DFT results

crystal	symmetry	method	result
V₄N	Pm3̄m, cubic	SevenNet-0 (machine-learned potential)	unit cell volume (Z = 1) 58.47 Å³
silicon diphosphate	P6₃/m, hexagonal	hybrid DFT (HSE06)	volume of the unit cell (20 atoms) 234.2 Å³
TaRh	P4/mmm, tetragonal	PET-MAD-S 1.6 (machine-learned potential)	unit cell volume (Z = 1) 31.21 Å³
manganese aluminum germanide	P4/nmm, tetragonal	DFT-PBE	unit cell volume 79.74 Å³; number of atoms in the cell 6; volume per atom 13.29 Å³
LaZnGa₂AlP₄O	P6₃mc, hexagonal	hybrid DFT (HSE06)	unit-cell volume (20 atoms) 397.8 Å³; volume per atom 19.89 Å³
W3Ta	Pm-3n	revTPSS	cell volume V 132.4 Å³; number of formula units Z 2
chromium dinitride	P6₃/mmc, hexagonal	DFT (r2SCAN)	unit cell volume (Z = 2) 46.68 Å³
cubic BaF2	Fm-3m	DFT-PBEsol	unit cell volume 234.3 Å³; number of atoms in the cell 12; volume per atom 19.53 Å³
caesium silver antimony iodide double perovskite	-	DFT (r2SCAN)	cell volume V 1741 Å³; number of atoms in the cell 40
SrHfV₂O₈	C2/m, monoclinic	CHGNet 0.3.0+D3(BJ) (machine-learned potential)	cell volume V (Z = 2) 368.7 Å³; volume per atom 15.36 Å³
Na₂Te₅	C2/m, monoclinic	PET-OMat-S (machine-learned potential)	volume of the conventional unit cell 476.7 Å³; number of formula units Z 2
Cs₂CdO₂	I4/mmm, tetragonal	DFT-PBEsol	cell volume (10 atoms) 276.5 Å³
ZnCoF6	R-3	hybrid DFT (HSE06)	unit cell volume (hexagonal axes, Z = 3) 315.6 Å³
Ti₂MoNi	P4/mmm, tetragonal	DFT (r2SCAN)	unit cell volume 58.31 Å³; number of formula units Z 1
HgTe₆	C2, monoclinic	r2SCAN+rVV10	unit cell volume (28 atoms) 935.8 Å³
Cu3VO6	P21/c	DFT (r2SCAN)	conventional cell volume (40 atoms) 424.8 Å³
BaCuF₆	P1̄, triclinic	DFT (r2SCAN)	unit-cell volume 107.6 Å³; number of formula units Z 1; volume per atom 13.45 Å³
silver antimony diselenide	P3m1, trigonal	DFT-PBEsol	volume of the unit cell 115.7 Å³; number of formula units Z 1; volume per atom 28.92 Å³
V₂FeSi	Ama2, orthorhombic	DFT (r2SCAN)	volume of the unit cell 192.8 Å³; number of formula units Z 4
Cd14O(BO3)8	P1	DFT (r2SCAN)	conventional cell volume 584.2 Å³; number of formula units Z 1; volume per atom 12.43 Å³
ThPb	Fm3̄m, cubic	DFT (r2SCAN)	cell volume V 272.4 Å³; number of formula units Z 4
CoPt₃	I4/mmm, tetragonal	DFT (r2SCAN)	unit cell volume 115.7 Å³; number of atoms in the cell 8
Ag₆AsPO₈	P23, cubic	DFT-PBE	cell volume V (16 atoms) 234.7 Å³
HfThSi₂O₈	I4̄m2, tetragonal	r2SCAN+rVV10	volume of the unit cell (24 atoms) 288.8 Å³; volume per atom 12.03 Å³
LaInO3	P63/mmc	hybrid DFT (HSE06)	conventional cell volume 156.0 Å³; number of formula units Z 2
Rb4Au2IBr	P2/m	r2SCAN+rVV10	volume of the conventional unit cell (8 atoms) 339.2 Å³
GaAl₄As₂P₃	I4̄m2, tetragonal	DFT-PBEsol	cell volume 427.4 Å³; number of atoms in the cell 20
BeNiF₆	Pbca, orthorhombic	r2SCAN+rVV10	cell volume V 766.1 Å³; number of atoms in the cell 64
MgVFe4	F-43m	PET-OMat-S (machine-learned potential)	cell volume 304.7 Å³; number of atoms in the cell 24
RbSn₂I₂F	P3̄m1, trigonal	r2SCAN+rVV10	volume of the unit cell (6 atoms) 220.3 Å³
NiH₃	Pm3̄m, cubic	rSCAN	conventional cell volume (Z = 1) 18.37 Å³
Be₉Te₆Se₂Br₂	P4̄m2, tetragonal	r2SCAN+rVV10	volume of the conventional unit cell (Z = 1) 410.0 Å³